{"compound": "NbVO₄F₂", "space_group": "P2₁/c", "method": "r²SCAN+rVV10", "conventional cell volume (32 atoms) [Å³]": 485.4}
{"compound": "ordered Sc₂Te₂.₂₅Se₀.₇₅", "space_group": "Pm", "method": "PET-MAD-S 1.6 (machine-learned potential)", "unit cell volume (20 atoms) [Å³]": 519.1}
{"compound": "Lu₃InSe₆", "space_group": "Fdd2", "method": "r²SCAN+rVV10", "volume of the unit cell [Å³]": 2118, "number of atoms in the cell": 80}
{"compound": "FeB₂", "space_group": "P6/mmm", "method": "DFT (PBEsol)", "conventional cell volume [Å³]": 21.17, "number of formula units Z": 1, "volume per atom [Å³]": 7.055}
{"compound": "Ta₂VBi", "space_group": "P4/nmm", "method": "r²SCAN+rVV10", "cell volume [Å³]": 161.0, "number of atoms in the cell": 8}
{"compound": "tetragonal Ruddlesden-Popper Sr₃Hf₂O₇", "space_group": "I4/mmm", "method": "r²SCANh", "volume of the unit cell (Z = 2) [Å³]": 351.1}
{"compound": "CsNbB2O6", "space_group": "Pmn21", "method": "B3LYP", "volume of the unit cell [Å³]": 305.6, "number of formula units Z": 2}
{"compound": "ordered Ba₀.₅Sr₀.₅TiO₃", "space_group": "Amm2", "method": "r²SCAN+rVV10", "unit cell volume (20 atoms) [Å³]": 246.2, "volume per atom [Å³]": 12.31}
{"compound": "Ge₂SiN₄", "space_group": "Imma", "method": "DFT (r2SCAN)", "volume of the unit cell [Å³]": 262.1, "number of atoms in the cell": 28}
{"compound": "Mg₂PN₃", "space_group": "Cmc2₁", "method": "DFT (r2SCAN)", "cell volume (Z = 4) [Å³]": 258.7, "volume per atom [Å³]": 10.78}
{"compound": "TcBr₄", "space_group": "P2/c", "method": "r²SCAN+rVV10", "unit cell volume (Z = 2) [Å³]": 287.6, "volume per atom [Å³]": 28.76}
{"compound": "InV₇O₁₈", "space_group": "R32", "method": "r²SCAN+U", "cell volume (hexagonal axes) [Å³]": 1659, "number of formula units Z": 3, "volume per atom [Å³]": 21.27}
{"compound": "omeiite (OsAs2)", "space_group": "Pnnm", "method": "WC", "cell volume V (6 atoms) [Å³]": 101.5}
{"compound": "Mg16Ge7Si8CN32", "space_group": "P1", "method": "r²SCANh", "unit cell volume [Å³]": 700.2, "number of atoms in the cell": 64, "volume per atom [Å³]": 10.94}
{"compound": "Li₂Ca", "space_group": "Fd-3m", "method": "PET-OMat-S (machine-learned potential)", "volume of the unit cell [Å³]": 664.6, "number of atoms in the cell": 24, "volume per atom [Å³]": 27.69}
{"compound": "NaAlSnSe₄", "space_group": "I-4", "method": "DFT (LDA)", "conventional cell volume (14 atoms) [Å³]": 382.5}
{"compound": "rock-salt LaAs", "space_group": "Fm-3m", "method": "DFT (r2SCAN)", "volume of the conventional unit cell [Å³]": 238.5, "number of atoms in the cell": 8, "volume per atom [Å³]": 29.81}
{"compound": "CaLa₂ZrO₆", "space_group": "R3", "method": "optB86b-vdW", "volume of the unit cell (hexagonal axes) [Å³]": 447.7, "number of atoms in the cell": 30}
{"compound": "YTiPt", "space_group": "P4/nmm", "method": "DFT (LDA)", "unit-cell volume (6 atoms) [Å³]": 122.0}
{"compound": "KGaPH", "space_group": "P3m1", "method": "PET-MAD-S 1.6 (machine-learned potential)", "conventional cell volume [Å³]": 79.05, "number of formula units Z": 1}
{"compound": "orthorhombic perovskite AgNbO₃", "space_group": "Pbcm", "method": "DFT (PBEsol)", "conventional cell volume (40 atoms) [Å³]": 480.0, "volume per atom [Å³]": 12.00}
{"compound": "inverse perovskite Sc₃AlC", "method": "DFT (r2SCAN)", "volume of the unit cell (5 atoms) [Å³]": 91.50}
{"compound": "KAsS₂", "space_group": "P-3m1", "method": "hybrid DFT (HSE06)", "unit-cell volume [Å³]": 91.80, "number of formula units Z": 1}
{"compound": "ThAu₂Si₂", "space_group": "I4/mmm", "method": "DFT (r2SCAN)", "cell volume V [Å³]": 191.5, "number of atoms in the cell": 10, "volume per atom [Å³]": 19.15}